Eu2Mg3H10 (No. 12) by r2SCAN => electron density of states mass 0.44 m_e, effective density of conduction states at 300 K 7.4e+18 per cm³, distance to the next conduction band of its spin 0.63 eV, distance to the conduction bottom of the other spin 0.45 eV, hole mass 7.7 m_e, hole density of states mass 4.2 m_e
zinc silicon nitride (ZnSiN2) (No. 166) by PBEsol => volume 12.3 Å³/atom
Ca2Pd6Be (No. 225) by r2SCAN => theoretical band gap 0.00 eV
Y4Rh3Au (P4/mmm) by HSE06 => density of states within about 0.4 eV of the Fermi level 0.438 states/eV per atom